Computed values

With r2SCAN+rVV10 shifted to the HSE06 gap, we obtain for Ga$_2$Te$_2$Se in Cc a calculated onset above band gap of 0.13 eV, an onset of direct absorption at 10 per μm of 2.34 eV, a direct absorption at 589 nm of 5.1 per μm and an efficiency of an ideal solar cell 0.5 μm thick by direct absorption of 27.8 %.
Calculations on Ag$_3$(PO$_4$)$_2$ in P1 with r2SCAN shifted to the HSE06 gap yield a calculated onset above band gap of 0.17 eV, an onset of direct absorption at 10 per μm of 1.60 eV, a direct absorption at 589 nm of 61 per μm and an efficiency of an ideal solar cell 0.5 μm thick by direct absorption of 26.7 %.
Calculations on PbOsBr$_6$ in C2/c with r2SCAN+rVV10 shifted to the HSE06 gap yield a calculated onset above band gap of 0.06 eV, an onset of direct absorption at 10 per μm of 1.68 eV, a direct absorption at 589 nm of 8.7 per μm and an efficiency of an ideal solar cell 0.5 μm thick by direct absorption of 27.6 %.
Calculations on Sr₂AgN in #160 with r2SCAN+rVV10 shifted to the HSE06 gap yield a calculated onset above band gap of 0.74 eV, an onset of direct absorption at 10 per μm of 1.05 eV and an efficiency of an ideal solar cell 0.5 μm thick by direct absorption of 1.7 %.
With r2SCAN shifted to the HSE06 gap, we obtain for Ti$_2$CoIrAs$_2$ in Pm a calculated onset above band gap of 0.65 eV, an onset of direct absorption at 10 per μm of 2.38 eV, a direct absorption at 589 nm of 1.8 per μm and an efficiency of an ideal solar cell 0.5 μm thick by direct absorption of 14.6 %.
With r2SCAN+rVV10 shifted to the HSE06 gap, we obtain for Cs$_3$Na$_2$NpS$_6$ in C2/m a calculated onset above band gap of 0.18 eV, an onset of direct absorption at 10 per μm of 2.31 eV, a direct absorption at 589 nm of 0.79 per μm and an efficiency of an ideal solar cell 0.5 μm thick by direct absorption of 19.9 %.
Calculations on Ce$_2$Hf$_2$O$_5$Se$_2$ in I4/mmm with r2SCAN shifted to the HSE06 gap yield a calculated onset above band gap of 0.00 eV, an onset of direct absorption at 10 per μm of 4.48 eV, a direct absorption at 589 nm of 0.00 per μm and an efficiency of an ideal solar cell 0.5 μm thick by direct absorption of 13.5 %.
With r2SCAN shifted to the HSE06 gap, we obtain for marcasite-type osmium diphosphide a calculated onset above band gap of 0.40 eV, an onset of direct absorption at 10 per μm of 2.31 eV, a direct absorption at 589 nm of 8.0 per μm and an efficiency of an ideal solar cell 0.5 μm thick by direct absorption of 19.4 %.
With r2SCAN+rVV10 shifted to the HSE06 gap, we obtain for Tl3YSb2S6 in C2/m a calculated onset above band gap of 0.26 eV, an onset of direct absorption at 10 per μm of 2.06 eV, a direct absorption at 589 nm of 12 per μm and an efficiency of an ideal solar cell 0.5 μm thick by direct absorption of 25.5 %.
Calculations on Nd$_3$IrO$_7$ in Pm with r2SCAN shifted to the HSE06 gap (remark: 4f levels left out) yield a calculated onset above band gap of 0.07 eV, an onset of direct absorption at 10 per μm of 2.24 eV, a direct absorption at 589 nm of 8.6 per μm and an efficiency of an ideal solar cell 0.5 μm thick by direct absorption of 30.1 %.
With r2SCAN+rVV10 shifted to the HSE06 gap, we obtain for Rb$_2$NaNpS$_4$ in P2/m a calculated onset above band gap of 0.27 eV, an onset of direct absorption at 10 per μm of 2.08 eV and an efficiency of an ideal solar cell 0.5 μm thick by direct absorption of 21.1 %.
With r2SCAN shifted to the HSE06 gap, we obtain for CoAl$_2$Cr$_3$S$_8$ in R3m a calculated onset above band gap of 0.05 eV, an onset of direct absorption at 10 per μm of 1.70 eV, a direct absorption at 589 nm of 18 per μm and an efficiency of an ideal solar cell 0.5 μm thick by direct absorption of 31.4 %.
With r2SCAN+rVV10 shifted to the HSE06 gap, we obtain for BaAgScTe$_3$ in P2$_1$/m a calculated onset above band gap of 0.42 eV, an onset of direct absorption at 10 per μm of 2.26 eV, a direct absorption at 589 nm of 4.2 per μm and an efficiency of an ideal solar cell 0.5 μm thick by direct absorption of 19.7 %.
With r2SCAN shifted to the HSE06 gap, we obtain for Dy2Ti2O5Se2 in I4/mmm (remark: 4f levels left out) a calculated onset above band gap of 0.85 eV, an onset of direct absorption at 10 per μm of 2.96 eV, a direct absorption at 589 nm of 3.8 per μm and an efficiency of an ideal solar cell 0.5 μm thick by direct absorption of 12.5 %.
Calculations on SrGaOsO$_6$ in P312 with r2SCAN shifted to the HSE06 gap yield a calculated onset above band gap of 0.15 eV, an onset of direct absorption at 10 per μm of 1.66 eV, a direct absorption at 589 nm of 12 per μm and an efficiency of an ideal solar cell 0.5 μm thick by direct absorption of 25.0 %.
With r2SCAN+U+rVV10 shifted to the HSE06 gap, we obtain for C$_{20}$H$_{28}$MnNa$_2$O$_{26}$ in C2/m a calculated onset above band gap of 1.65 eV, an onset of direct absorption at 10 per μm of 4.48 eV, a direct absorption at 589 nm of 0.00 per μm and an efficiency of an ideal solar cell 0.5 μm thick by direct absorption of 1.6 %.
With r2SCAN+U+rVV10 shifted to the HSE06 gap, we obtain for Li5CrI8 in Cmmm a calculated onset above band gap of 0.19 eV, an onset of direct absorption at 10 per μm of 2.37 eV, a direct absorption at 589 nm of 0.00 per μm and an efficiency of an ideal solar cell 0.5 μm thick by direct absorption of 15.9 %.
With r2SCAN shifted to the HSE06 gap with spin–orbit coupling, we obtain for Rb$_2$NpNb$_3$O$_{12}$ in R$\bar{3}$m a calculated onset above band gap of 0.26 eV, an onset of direct absorption at 10 per μm of 3.87 eV, a direct absorption at 589 nm of 0.00 per μm and an efficiency of an ideal solar cell 0.5 μm thick by direct absorption of 9.1 %.
Calculations on KAs$_2$Se$_4$ in P$\bar{1}$ with r2SCAN+rVV10 shifted to the HSE06 gap yield a calculated onset above band gap of 0.38 eV, an onset of direct absorption at 10 per μm of 2.30 eV, a direct absorption at 589 nm of 0.00 per μm and an efficiency of an ideal solar cell 0.5 μm thick by direct absorption of 15.2 %.
With r2SCAN+rVV10 shifted to the HSE06 gap, we obtain for PbY$_2$I$_2$ in R$\bar{3}$m a calculated onset above band gap of 0.59 eV, an onset of direct absorption at 10 per μm of 0.99 eV, a direct absorption at 589 nm of 19 per μm and an efficiency of an ideal solar cell 0.5 μm thick by direct absorption of 6.5 %.
Calculations on CsK₂MnH₆ in #139 with r2SCAN shifted to the HSE06 gap yield a calculated onset above band gap of 1.42 eV, an onset of direct absorption at 10 per μm of 4.40 eV, a direct absorption at 589 nm of 0.037 per μm and an efficiency of an ideal solar cell 0.5 μm thick by direct absorption of 4.3 %.
With r2SCAN shifted to the HSE06 gap, we obtain for CuScS$_2$ in P3m1 a calculated onset above band gap of 0.79 eV, an onset of direct absorption at 10 per μm of 2.77 eV, a direct absorption at 589 nm of 0.00 per μm and an efficiency of an ideal solar cell 0.5 μm thick by direct absorption of 5.9 %.
Calculations on HoTeI in Pmmn with r2SCAN+rVV10 shifted to the HSE06 gap (remark: 4f levels left out) yield a calculated onset above band gap of 0.82 eV, an onset of direct absorption at 10 per μm of 3.00 eV, a direct absorption at 589 nm of 0.00 per μm and an efficiency of an ideal solar cell 0.5 μm thick by direct absorption of 5.4 %.
With r2SCAN+rVV10 shifted to the HSE06 gap, we obtain for C$_{16}$H$_{14}$N$_2$O$_5$ in P$\bar{1}$ a calculated onset above band gap of 0.04 eV, an onset of direct absorption at 10 per μm of 1.91 eV and an efficiency of an ideal solar cell 0.5 μm thick by direct absorption of 25.9 %.
Calculations on K2NpPuS4 in P2/m with r2SCAN+rVV10 shifted to the HSE06 gap yield a calculated onset above band gap of 0.14 eV, an onset of direct absorption at 10 per μm of 1.87 eV, a direct absorption at 589 nm of 17 per μm and an efficiency of an ideal solar cell 0.5 μm thick by direct absorption of 28.1 %.
With r2SCAN+U shifted to the HSE06 gap, we obtain for CaV$_2$O(PO$_4$)$_2$ in Pnma a calculated onset above band gap of 0.45 eV, an onset of direct absorption at 10 per μm of 4.68 eV, a direct absorption at 589 nm of 0.00 per μm and an efficiency of an ideal solar cell 0.5 μm thick by direct absorption of 6.8 %.
Calculations on Cs3Sr2USe6 in C2/m with r2SCAN+rVV10 shifted to the HSE06 gap yield a calculated onset above band gap of 0.31 eV, an onset of direct absorption at 10 per μm of 2.87 eV, a direct absorption at 589 nm of 0.00 per μm and an efficiency of an ideal solar cell 0.5 μm thick by direct absorption of 8.8 %.
With r2SCAN+U shifted to the HSE06 gap, we obtain for BaYbFe4O7 in P21 a calculated onset above band gap of 0.10 eV, an onset of direct absorption at 10 per μm of 2.25 eV, a direct absorption at 589 nm of 0.00 per μm and an efficiency of an ideal solar cell 0.5 μm thick by direct absorption of 10.7 %.
Calculations on CsCdRuBr$_6$ in C2 with r2SCAN+rVV10 shifted to the HSE06 gap yield a calculated onset above band gap of 0.03 eV, a direct absorption at 589 nm of 7.7 per μm and an efficiency of an ideal solar cell 0.5 μm thick by direct absorption of 12.2 %.
Calculations on CsNa2Pb2Br7 in I4/mmm with r2SCAN shifted to the HSE06 gap with spin–orbit coupling yield a calculated onset above band gap of 0.00 eV, an onset of direct absorption at 10 per μm of 2.63 eV, a direct absorption at 589 nm of 1.2 per μm and an efficiency of an ideal solar cell 0.5 μm thick by direct absorption of 28.1 %.
With r2SCAN shifted to the HSE06 gap, we obtain for benjaminite (Ag$_3$Bi$_7$S$_{12}$) a calculated onset above band gap of 0.46 eV, an onset of direct absorption at 10 per μm of 2.14 eV, a direct absorption at 589 nm of 8.5 per μm and an efficiency of an ideal solar cell 0.5 μm thick by direct absorption of 23.9 %.
Calculations on selenium monosulfide in Fddd with r2SCAN+rVV10 shifted to the HSE06 gap yield a calculated onset above band gap of 0.44 eV, an onset of direct absorption at 10 per μm of 3.42 eV, a direct absorption at 589 nm of 0.00 per μm and an efficiency of an ideal solar cell 0.5 μm thick by direct absorption of 13.1 %.